First-principles data

tetragonal Al2Pt3Ta [P4/mmm, tetragonal] by DFT-r2SCAN -> energy above the convex hull 87 meV/atom, E_coh per atom 6.25 eV/atom, total density of states (TDOS) at EF 0.54 per eV per atom, band value of the electronic specific heat coefficient 7.68 mJ/(mol K²), ρ 15.2 g/cm^3, formation enthalpy with spin-orbit coupling -0.862 eV/atom